DFT results

| Formula | Space group | System | Method | Result |
|---|---|---|---|---|
| CdNi(SO4)2 | P-3m1 | - | HSE06 | calculated E_g 5.2 eV |
| NbSeS | R3m | - | r2SCAN+rVV10 | linear pressure coefficient of E_g -13.0 meV/GPa; calculated band gap volume deformation potential 0.48 eV; calculated direct band gap deformation potential ∂E_g,dir/∂ln V 0.97 eV; volume dependence of the magnetic moment, ∂ln m/∂ln V 0.63; bulk modulus of elasticity 37.2 GPa |
| Cr0.5Ni0.5Si | P213 | random alloy | r2SCAN | average Cr–Cr nearest-neighbor distance 2.77 angstrom; average Cr–Ni nearest-neighbor distance 2.80 angstrom; average Cr–Si nearest-neighbor distance 2.44 angstrom; average Ni–Ni nearest-neighbor distance 2.75 angstrom; average Ni–Si nearest-neighbor distance 2.42 angstrom |
| BaFe2P4 | I4/mmm | double counting: fixed, bands: pbesol, kelvin: 600 | PBEsol+DMFT at 600 K with a fixed double counting, paramagnetic | E_g (DMFT, paramagnetic) 0.0 eV; DMFT mass enhancement 1/Z 1.35; Sommerfeld coefficient γ per formula unit from DMFT 13.8 mJ/(mol K²); largest long-time local moment (z component, paramagnetic DMFT) 0.32 Bohr magnetons; largest equal-time local moment along one axis in DMFT 1.72 Bohr magnetons |
| Mg2TiO4 | P4122 | neutral O vacancy, O-rich | r2SCAN | formation energy 6.5 eV |
| BaMg2As2 (0001) deposited on SrMg2As2 (0001), coincidence cell 3 | - | - | r2SCAN+rVV10 with HSE06 band edges | valence-band edge of the film above that of the substrate -0.0200 eV; conduction-band edge of the film above that of the substrate -0.305 eV |
| Pd4Ni | I4/mmm | - | r2SCAN | atomic volume 14 A^3/atom |
| CaZrRuO6 | P-31c | at a temperature of 300 K | r2SCAN | lattice thermal conductivity 2.8 W m-1 K-1; κ_L (isotopically pure) 2.8 W m-1 K-1; lattice thermal conductivity κ_L for 100 nm grains 2.0 W m-1 K-1; lattice contribution to the thermal diffusivity 1.1 mm²/s; volumetric heat capacity at constant volume 2.45 MJ/(m³ K); specific-heat-weighted anharmonic phonon linewidth in percent of frequency 4.3 |
| Ag2UO2F4 | C2/m | - | HSE06 | calculated direct band gap 3.72 eV; calculated electronic band gap E_g with SOC included 3.38 eV; calculated lowest direct energy gap with spin–orbit effects 3.48 eV |
| Ba2Ir2Sn | C2/c | - | r2SCAN | worst-axis ρ_0λ 262 ×10⁻¹⁶ Ω m² |
| CaZn(TeO3)2 | C2/c | - | r2SCAN+rVV10 | calculated E_g 3.5 eV |
| K2MnCr2Te6 | C2/m | - | r2SCAN+rVV10 | d_NN(Mn–Te) 2.73 angstrom; d_NN(Cr–Te) 2.74 angstrom; d_NN(K–Te) 3.47 angstrom |
| Cu2MgSiSe4 | Pmn21 | - | r2SCAN | powder d_eff 6.90 pm/V; maximum SHG coefficient d for parallel pump and harmonic polarizations 15.3 pm/V; nonlinear optical Miller delta δ_M 0.031 pm/V |
| RbVBrCl4 | C2/m | - | r2SCAN + SOC | orbital magnetic moment of vanadium with spins along the b axis -0.005 Bohr magnetons; orbital magnetic moment of bromine with spins along the b axis 0.002 Bohr magnetons; orbital moment of V with magnetisation in the [0.44 0 1] direction -0.015 Bohr magnetons; orbital moment of Br with magnetisation in the [0.44 0 1] direction 0.003 Bohr magnetons |
| scandium vanadate (ScVO4) | P2/c | - | HSE06+BSE | ground-state direct-exciton binding energy 0.688 eV; E_opt (first bright exciton) 2.822 eV; BSE refractive index at 589 nm 2.558 |
| BiInSe3 | R3m | - | r2SCAN+rVV10 | root-mean-square displacement of Bi along one axis at 298 K 0.115 angstrom; root-mean-square displacement of In along one axis at 298 K 0.128 angstrom; root-mean-square displacement of Se along one axis at 298 K 0.115 angstrom |